## ScBaS₂F (P4/mmm, no. 123)
r²SCAN results
phonon entropy S_ph(50 K): 17.5 J/(mol K)
phonon entropy S_ph(100 K): 52.5 J/(mol K)
phonon entropy S_ph(200 K): 114.0 J/(mol K)
phonon entropy S_ph(298 K): 157.5 J/(mol K)
phonon entropy S_ph(600 K): 240.5 J/(mol K)
phonon entropy S_ph(1000 K): 303.0 J/(mol K)

## Tl₂Sb₂O₉P₂ (P1̄, no. 2), element: Tl
r2SCAN, harmonic, at constant volume results
C_V(298 K) from r2SCAN harmonic phonons: 272 J/(mol K)

## Sc2Ni4P3 (P-62m)
r²SCAN results
E_above_hull: 0.0 meV atom⁻¹
E_coh: 5.18 eV/atom
density of states at the Fermi level: 0.42 per eV per atom
unrenormalised electronic heat capacity coefficient: 8.91 mJ/(mol K²)
ρ: 5.95 g/cm^3

## Fe3Co2Pt3 (Immm)
r²SCAN results
E_above_hull: 70 meV atom⁻¹
E_coh: 5.28 eV/atom
density of states at the Fermi level: 0.66 per eV per atom
unrenormalised electronic heat capacity coefficient: 12.48 mJ/(mol K²)
ρ: 13.76 g/cm^3
spin-orbit-corrected formation energy per atom: -0.208 eV/atom

## Zn₂PtIr (P4/mmm, no. 123)
r²SCAN results
E_above_hull: 21 meV atom⁻¹
E_coh: 4.35 eV/atom
density of states at the Fermi level: 0.28 per eV per atom
unrenormalised electronic heat capacity coefficient: 2.64 mJ/(mol K²)
ρ: 15.61 g/cm^3
spin-orbit-corrected formation energy per atom: -0.387 eV/atom

## Hg₃NaF₈ (Pm3̄m, no. 221)
r²SCAN results
E_above_hull: 56 meV atom⁻¹
E_coh: 2.50 eV/atom
density of states at the Fermi level: 1.13 per eV per atom
unrenormalised electronic heat capacity coefficient: 32.0 mJ/(mol K²)
ρ: 7.89 g/cm^3
spin-orbit-corrected formation energy per atom: -1.705 eV/atom

## shandite Sn₂Ni₃S₂
r²SCAN results
phonon entropy S_ph(50 K): 29.4 J/(mol K)
phonon entropy S_ph(100 K): 87.5 J/(mol K)
phonon entropy S_ph(200 K): 177.8 J/(mol K)
phonon entropy S_ph(298 K): 240.1 J/(mol K)
phonon entropy S_ph(600 K): 357.0 J/(mol K)
phonon entropy S_ph(1000 K): 444.5 J/(mol K)

## BaPa2Se5 (I4/mcm)
r2SCAN+rVV10 results
E_above_hull: 0.0 meV atom⁻¹
E_coh: 5.57 eV/atom
density of states at the Fermi level: 0.42 per eV per atom
unrenormalised electronic heat capacity coefficient: 7.84 mJ/(mol K²)
ρ: 7.69 g/cm^3
spin-orbit-corrected formation energy per atom: -1.897 eV/atom

## Ag3Hf2F14 (P-1)
r²SCAN results
Cv (T = 50 K): 116 J/(mol K)
Cv (T = 100 K): 232 J/(mol K)
Cv (T = 200 K): 355 J/(mol K)
Cv (T = 298 K): 408 J/(mol K)
Cv (T = 600 K): 454 J/(mol K)
Cv (T = 1000 K): 467 J/(mol K)

## AlNi₆Mo₅ (Immm, no. 71), at the lattice parameters of Fe₅Ni₆Al
PBEsol+DMFT results
Sommerfeld coefficient γ: 28.61 mJ/(mol K²)

## YZr5Al3 (P63/mcm)
r²SCAN results
E_above_hull: 69 meV atom⁻¹
E_coh: 5.15 eV/atom
density of states at the Fermi level: 0.75 per eV per atom
unrenormalised electronic heat capacity coefficient: 16.02 mJ/(mol K²)
ρ: 5.42 g/cm^3

## Be₄Cu₃Co (P4/mmm, no. 123)
r²SCAN results
E_above_hull: 6 meV atom⁻¹
E_coh: 4.10 eV/atom
density of states at the Fermi level: 0.24 per eV per atom
unrenormalised electronic heat capacity coefficient: 4.56 mJ/(mol K²)
ρ: 6.39 g/cm^3

## Nd₂O₄ (C2/m, no. 12)
r²SCAN results
phonon entropy S_ph(50 K): 8.4 J/(mol K)
phonon entropy S_ph(100 K): 33.0 J/(mol K)
phonon entropy S_ph(200 K): 87.0 J/(mol K)
phonon entropy S_ph(298 K): 132.0 J/(mol K)
phonon entropy S_ph(600 K): 224.4 J/(mol K)
phonon entropy S_ph(1000 K): 298.2 J/(mol K)

## a-Si–N–O–H (55 at.% Si, 22 at.% N, 6 at.% O and 17 at.% H, ρ = 2.617 g/cm³)
r2SCAN+rVV10 results
remark: a learned potential made the glass
vibrational entropy at 300 K: 1.58 k_B per atom
ZPVE: 112 meV atom⁻¹

## triclinic tungsten(VI) oxide (WO3) (P1̄, no. 2)
r²SCAN results
phonon entropy S_ph(50 K): 5.2 J/(mol K)
phonon entropy S_ph(100 K): 18.8 J/(mol K)
phonon entropy S_ph(200 K): 49.6 J/(mol K)
phonon entropy S_ph(298 K): 75.6 J/(mol K)
phonon entropy S_ph(600 K): 133.2 J/(mol K)
phonon entropy S_ph(1000 K): 180.8 J/(mol K)
lab value: standard entropy 76 J/(mol K) (triclinic)

## β-molybdenum monoboride (Cmcm, no. 63)
r2SCAN+DMFT at 600 K with a fixed double counting, paramagnetic results
DMFT gap in the paramagnetic phase: 0.0 eV
effective mass enhancement from dynamical mean-field theory: 1.09
coefficient of the T-linear electronic heat capacity per formula unit in DMFT: 2.1 mJ/(mol K²)
largest instantaneous local magnetic moment along one axis from DMFT: 1.71 Bohr magnetons
maximum persistent local magnetic moment along one axis in the paramagnetic state (DMFT): 0.09 Bohr magnetons
lab value: band gap 0 eV (β, metallic, no gap); MoB (phase not stated): Sommerfeld coefficient 2.32 mJ/(mol K²)

## C₁₈H₁₆MnN₅O₄ (P1̄, no. 2)
r2SCAN+rVV10 results
Cv (T = 50 K): 75 J/(mol K)
Cv (T = 100 K): 163 J/(mol K)
Cv (T = 200 K): 290 J/(mol K)
Cv (T = 298 K): 405 J/(mol K)
Cv (T = 600 K): 686 J/(mol K)
Cv (T = 1000 K): 867 J/(mol K)

## MnCe₂Na₃S₆ (C2/m, no. 12)
r²SCAN results
E_above_hull: 16 meV atom⁻¹
E_coh: 4.44 eV/atom
density of states at the Fermi level: 0.86 per eV per atom
unrenormalised electronic heat capacity coefficient: 24.2 mJ/(mol K²)
ρ: 3.63 g/cm^3

## Hf2GeSi (P21/m)
r²SCAN results
E_above_hull: 0.0 meV atom⁻¹
E_coh: 6.09 eV/atom
density of states at the Fermi level: 0.18 per eV per atom
unrenormalised electronic heat capacity coefficient: 1.68 mJ/(mol K²)
ρ: 10.84 g/cm^3
spin-orbit-corrected formation energy per atom: -0.781 eV/atom

## IrCuSr₃O₆ (C2/c, no. 15)
r²SCAN results
phonon entropy S_ph(50 K): 18 J/(mol K)
phonon entropy S_ph(100 K): 69 J/(mol K)
phonon entropy S_ph(200 K): 175 J/(mol K)
phonon entropy S_ph(298 K): 258 J/(mol K)
phonon entropy S_ph(600 K): 431 J/(mol K)
phonon entropy S_ph(1000 K): 566 J/(mol K)

## Ir₄RuFe (Pmmm, no. 47)
r²SCAN results
E_above_hull: 58 meV atom⁻¹
E_coh: 6.61 eV/atom
density of states at the Fermi level: 0.89 per eV per atom
unrenormalised electronic heat capacity coefficient: 12.54 mJ/(mol K²)
ρ: 18.59 g/cm^3
spin-orbit-corrected formation energy per atom: -0.046 eV/atom

## Zn₂LaSb₂ (Cmcm, no. 63)
r²SCAN results
E_above_hull: 118 meV atom⁻¹
E_coh: 2.94 eV/atom
density of states at the Fermi level: 0.36 per eV per atom
unrenormalised electronic heat capacity coefficient: 4.30 mJ/(mol K²)
ρ: 6.99 g/cm^3
spin-orbit-corrected formation energy per atom: -0.553 eV/atom

## bismuth oxytelluride (Bi2O2Te) (I4/mmm, no. 139)
r²SCAN results
wavenumber of the lowest-lying optical phonon at the Brillouin zone centre (negative if imaginary): 24.43 cm-1
direction-averaged CLTE at 300 K: 21.95 ×10⁻⁶ K⁻¹
α_⊥c(300 K): 18.54 ×10⁻⁶ K⁻¹
α_c at 300 K: 28.76 ×10⁻⁶ K⁻¹
Grüneisen parameter at 300 K: 2.768
constant-pressure heat capacity at 300 K: 120.20 J/(mol K)

## CuNiYLa (F4̄3m, no. 216)
r²SCAN results
E_above_hull: 92 meV atom⁻¹
E_coh: 4.33 eV/atom
density of states at the Fermi level: 0.77 per eV per atom
unrenormalised electronic heat capacity coefficient: 7.24 mJ/(mol K²)
ρ: 6.73 g/cm^3

## BiY₃S₆ (R3̄, no. 148)
r2SCAN+rVV10 results
Cv (T = 50 K): 66 J/(mol K)
Cv (T = 100 K): 146 J/(mol K)
Cv (T = 200 K): 212 J/(mol K)
Cv (T = 298 K): 231 J/(mol K)
Cv (T = 600 K): 245 J/(mol K)
Cv (T = 1000 K): 248 J/(mol K)

## PdCaO₃ (Cmcm, no. 63)
r2SCAN, quasi-harmonic to first order, at constant pressure, with the electrons' part, if any results
heat capacity at constant pressure at 300 K (r2SCAN): 96.0 J/(mol K)

## a-B₀.₅₁Ti₀.₂₅Al₀.₂₄Ox
r2SCAN+rVV10 results
remark: a learned potential made the glass
vibrational entropy at 300 K: 1.68 k_B per atom
ZPVE: 106 meV atom⁻¹

## Mn4As3P (Pmm2)
r²SCAN results
E_above_hull: 17 meV atom⁻¹
E_coh: 3.57 eV/atom
density of states at the Fermi level: 0.41 per eV per atom
unrenormalised electronic heat capacity coefficient: 7.76 mJ/(mol K²)
ρ: 5.90 g/cm^3

## Al₂In₂La₃ (C2/m, no. 12)
r²SCAN results
E_above_hull: 53 meV atom⁻¹
E_coh: 3.95 eV/atom
density of states at the Fermi level: 0.70 per eV per atom
unrenormalised electronic heat capacity coefficient: 11.55 mJ/(mol K²)
ρ: 5.58 g/cm^3

## NiCoTe4 (P2/m)
r2SCAN+rVV10 results
E_above_hull: 0.0 meV atom⁻¹
E_coh: 3.54 eV/atom
density of states at the Fermi level: 0.35 per eV per atom
unrenormalised electronic heat capacity coefficient: 4.98 mJ/(mol K²)
ρ: 7.67 g/cm^3
spin-orbit-corrected formation energy per atom: -0.223 eV/atom

## Fe₄Si (I4/m, no. 87)
r²SCAN results
E_above_hull: 61 meV atom⁻¹
E_coh: 4.79 eV/atom
density of states at the Fermi level: 0.47 per eV per atom
unrenormalised electronic heat capacity coefficient: 5.50 mJ/(mol K²)
ρ: 7.19 g/cm^3

## Sr6Bi2NS (Fm-3m)
r2SCAN+rVV10 results
E_above_hull: 94 meV atom⁻¹
E_coh: 3.71 eV/atom
density of states at the Fermi level: 0.30 per eV per atom
unrenormalised electronic heat capacity coefficient: 7.2 mJ/(mol K²)
ρ: 5.18 g/cm^3
spin-orbit-corrected formation energy per atom: -1.234 eV/atom